First-principles data

Au5Cu (P4/mmm) was studied in TM, where its conventional cell volume (6 atoms) equals 96.75 Å³.

AuBiF4 (I41/amd) was studied in r2SCAN meta-GGA, where its unit-cell volume equals 372.8 Å³ and its number of atoms in the cell equals 24.

Ga2PAs (P3m1) was studied in r2SCAN meta-GGA, where its cell volume V equals 257.6 Å³ and its number of formula units Z equals 3.

IrBiSe (P21/c) was studied in DFT (PBEsol), where its unit cell volume equals 261.0 Å³ and its number of atoms in the cell equals 12.

rock-salt CdS was studied in r2SCAN meta-GGA, where its cell volume (Z = 4) equals 163.1 Å³ and its volume per atom equals 20.39 Å³.

Within DFT (PBE), In6PAs3Sb2 (P3m1) is found to have a cell volume (12 atoms) of 301.2 Å³.

Within r2SCAN meta-GGA, Hf2TaN4 (Fd-3m) is found to have a volume of the conventional unit cell of 712.3 Å³ and a number of formula units Z of 8.

Within DFT (PBEsol), Cs2NaSbCl6 (P4/mmm) is found to have a volume of the conventional unit cell (10 atoms) of 307.2 Å³.

Al3P2As (Imm2) was studied in GFN1-xTB (tight binding), where its volume of the conventional unit cell equals 257.0 Å³, its number of formula units Z equals 2 and its volume per atom equals 21.42 Å³.

CoAuAg2 (R3m) was studied in MACE-MPA-0 (machine-learned potential), where its volume of the unit cell (hexagonal axes, 12 atoms) equals 196.9 Å³.

Within PET-OMat-S (machine-learned potential), LaMgGa (P63/mmc) is found to have a cell volume V of 154.1 Å³, a number of formula units Z of 2 and a volume per atom of 25.69 Å³.

Within DFT (PBE), LiMgF3 (Pm-3m) is found to have a unit cell volume of 61.54 Å³, a number of atoms in the cell of 5 and a volume per atom of 12.31 Å³.

Within PBEsol+D3(BJ), InAl2C (P63/mmc) is found to have a unit cell volume of 114.0 Å³ and a number of formula units Z of 2.

α-Co (P63/mmc) was studied in DFT (PBEsol), where its cell volume V equals 20.65 Å³ and its number of atoms in the cell equals 2.

C3H5NTe2 (P-1) was studied in DFT-LDA, where its volume of the conventional unit cell (Z = 2) equals 296.4 Å³ and its volume per atom equals 13.47 Å³.

Within DFT (PBE), Zn3Ge2 (P4/mbm) is found to have a unit cell volume of 182.0 Å³, a number of formula units Z of 2 and a volume per atom of 18.20 Å³.

LaPt2Si2 (P4/nmm) was studied in r2SCAN meta-GGA, where its cell volume V (10 atoms) equals 183.0 Å³ and its volume per atom equals 18.30 Å³.

Within B3LYP, SmCrO3 (Pnma) is found to have a cell volume of 231.8 Å³ and a number of atoms in the cell of 20.

Within r2SCAN meta-GGA, OsTe2 (Pa-3) is found to have a unit cell volume of 267.2 Å³ and a number of atoms in the cell of 12.

Within PET-MAD-S 1.6 (machine-learned potential), 2H delafossite CuInO2 is found to have a unit cell volume of 109.1 Å³ and a number of formula units Z of 2.

Within DFT-LDA, Y3AgIr2 (P-3m1) is found to have a volume of the unit cell of 118.3 Å³ and a number of formula units Z of 1.

CeSF (P4/nmm) was studied in CHGNet 0.3.0 (machine-learned potential), where its unit cell volume equals 109.4 Å³ and its number of atoms in the cell equals 6.

Within revPBE, bcc W is found to have a volume of the conventional unit cell of 32.51 Å³, a number of atoms in the cell of 2 and a volume per atom of 16.25 Å³.

MoCo (R-3m) was studied in WC (remark: not the ground state), where its cell volume (hexagonal axes) equals 77.81 Å³ and its number of formula units Z equals 3.